First-principles data

Calculations on a (1-10)-oriented surface of C18H20N4NiO6 [P-1, triclinic] (terminated by H (out of H2O), with H, a half-occupied layer of C, C, H (out of CH), C, H, C (out of CH), H, a half-occupied layer of C, CO, H, HO (out of H2O) and N beneath, from the bulk band edges) with HSE06 yield a VBM depth below vacuum of 5.80 eV.